crystal	space group	functional	superconducting energy gap [meV]	relative width of the superconducting gap distribution [%]	London magnetic penetration depth [nm]	SC coherence length (ξ) [nm]	phonon-enhanced Sommerfeld coefficient [mJ/(K² mol of formula units)]	total DOS at the Fermi level (both spins) [per eV per atom]
η-carbide-type Ti3Zn3O	-	r2SCAN meta-GGA	0.51	16	120	45	20	0.76
MgIn7	Fm-3m	r2SCAN meta-GGA	0.48	29	32	310	13	0.38